DFT results

CaZnSi<sub>3</sub> (I4mm)
functional: r2SCAN+SOC
unit cell volume: 183.1 Å³
number of atoms in the cell: 10

RbNaMgO<sub>2</sub> (C2/c)
functional: AM05
cell volume: 327.2 Å³
number of formula units Z: 4
volume per atom: 16.36 Å³